DFT results

tetragonal Ti2VAuC [No. 123] was studied in r²SCAN, where its interband ε2 (3 eV) equals 17 and its interband ε2 (5 eV) equals 8.4.
Within r²SCAN, tetragonal HfTi2Ru3 [No. 123] is found to have an interband ε2 (0.5 eV) of 15, an interband ε2 (0.75 eV) of 22, an interband ε2 (1 eV) of 20, an interband ε2 (1.25 eV) of 18, an interband ε2 (1.5 eV) of 19 and an interband ε2 (2 eV) of 35.
monoclinic YNi3P2 [No. 12] was studied in r²SCAN, where its interband ε2 (3 eV) equals 10 and its interband ε2 (5 eV) equals 7.8.
Within r²SCAN, orthorhombic LaZn [No. 63] is found to have an interband ε2 (3 eV) of 5.6 and an interband ε2 (5 eV) of 6.0.
tetragonal Ni2AuAl [No. 123] was studied in r²SCAN, where its interband ε2 (3 eV) equals 11 and its interband ε2 (5 eV) equals 6.4.
monoclinic Sr3Au2Zn4 [No. 12] was studied in r²SCAN, where its interband ε2 (3 eV) equals 3.8 and its interband ε2 (5 eV) equals 3.9.
Within r²SCAN, tetragonal ordered RhIn0.25Ga0.75 [No. 139] is found to have an interband ε2 (3 eV) of 12 and an interband ε2 (5 eV) of 5.1.
Within r²SCAN, orthorhombic Ti5Fe6Al [No. 71] is found to have an interband ε2 (0.5 eV) of 18, an interband ε2 (0.75 eV) of 11, an interband ε2 (1 eV) of 6.5, an interband ε2 (1.25 eV) of 18, an interband ε2 (1.5 eV) of 27 and an interband ε2 (2 eV) of 33.
Within r²SCAN, monoclinic La3Ni2Ge4 [No. 12] is found to have an interband ε2 (0.5 eV) of 42, an interband ε2 (0.75 eV) of 40, an interband ε2 (1 eV) of 30, an interband ε2 (1.25 eV) of 17, an interband ε2 (1.5 eV) of 15 and an interband ε2 (2 eV) of 13.
Within r²SCAN, tetragonal La2Au4InSn3 [No. 115] is found to have an interband ε2 (0.5 eV) of 53, an interband ε2 (0.75 eV) of 30, an interband ε2 (1 eV) of 20, an interband ε2 (1.25 eV) of 19, an interband ε2 (1.5 eV) of 20 and an interband ε2 (2 eV) of 22.
PtCu4Ga [P-3m1] was studied in r²SCAN, where its interband ε2 (3 eV) equals 8.2 and its interband ε2 (5 eV) equals 6.7.
Within r²SCAN, rhombohedral Sc3TiTa3N8 [No. 166] is found to have an interband ε2 (0.5 eV) of 32, an interband ε2 (0.75 eV) of 18, an interband ε2 (1 eV) of 8.1, an interband ε2 (1.25 eV) of 7.5, an interband ε2 (1.5 eV) of 9.9 and an interband ε2 (2 eV) of 4.0.
tetragonal Sr2CuAu4Ga3 [No. 115] was studied in r²SCAN, where its interband ε2 (0.5 eV) equals 60, its interband ε2 (0.75 eV) equals 34, its interband ε2 (1 eV) equals 31, its interband ε2 (1.25 eV) equals 26, its interband ε2 (1.5 eV) equals 25 and its interband ε2 (2 eV) equals 15.
Within r²SCAN, tetragonal Ti2FeAl2 [No. 141] is found to have an interband ε2 (0.5 eV) of 41, an interband ε2 (0.75 eV) of 41, an interband ε2 (1 eV) of 40, an interband ε2 (1.25 eV) of 38, an interband ε2 (1.5 eV) of 36 and an interband ε2 (2 eV) of 26.
monoclinic La4IrTeS2 [No. 10] was studied in r2SCAN+rVV10, where its interband ε2 (0.5 eV) equals 29, its interband ε2 (0.75 eV) equals 18, its interband ε2 (1 eV) equals 9.1, its interband ε2 (1.25 eV) equals 6.8, its interband ε2 (1.5 eV) equals 6.0 and its interband ε2 (2 eV) equals 3.6.
trigonal Ag2Zn3Al4 [No. 156] was studied in r²SCAN, where its interband ε2 (3 eV) equals 5.2 and its interband ε2 (5 eV) equals 2.0.
Within r²SCAN, tetragonal HfTiMnRh [No. 99] is found to have an interband ε2 (0.5 eV) of 84, an interband ε2 (0.75 eV) of 56, an interband ε2 (1 eV) of 40, an interband ε2 (1.25 eV) of 31, an interband ε2 (1.5 eV) of 27 and an interband ε2 (2 eV) of 23.
Within r²SCAN, ScVSn [P4/nmm] is found to have an interband ε2 (3 eV) of 15 and an interband ε2 (5 eV) of 8.2.
Within r²SCAN, orthorhombic Sc2TiCo3 [No. 65] is found to have an interband ε2 (3 eV) of 18 and an interband ε2 (5 eV) of 9.4.
Within r²SCAN, tetragonal Ti4WPd3 [No. 123] is found to have an interband ε2 (0.5 eV) of 120, an interband ε2 (0.75 eV) of 62, an interband ε2 (1 eV) of 38, an interband ε2 (1.25 eV) of 29, an interband ε2 (1.5 eV) of 23 and an interband ε2 (2 eV) of 18.
rhombohedral TaW3 [No. 166] was studied in r²SCAN, where its interband ε2 (0.5 eV) equals 57, its interband ε2 (0.75 eV) equals 33, its interband ε2 (1 eV) equals 31, its interband ε2 (1.25 eV) equals 32, its interband ε2 (1.5 eV) equals 31 and its interband ε2 (2 eV) equals 24.
cubic ScAgAuAl [No. 216] was studied in r²SCAN, where its interband ε2 (0.5 eV) equals 6.1, its interband ε2 (0.75 eV) equals 18, its interband ε2 (1 eV) equals 19, its interband ε2 (1.25 eV) equals 35, its interband ε2 (1.5 eV) equals 28 and its interband ε2 (2 eV) equals 18.
SrCu6Al6 [Immm] was studied in r²SCAN, where its interband ε2 (3 eV) equals 16 and its interband ε2 (5 eV) equals 6.4.
rhombohedral BiTiS2 [No. 166] was studied in r²SCAN, where its interband ε2 (0.5 eV) equals 29, its interband ε2 (0.75 eV) equals 38, its interband ε2 (1 eV) equals 20, its interband ε2 (1.25 eV) equals 10, its interband ε2 (1.5 eV) equals 9.1 and its interband ε2 (2 eV) equals 7.9.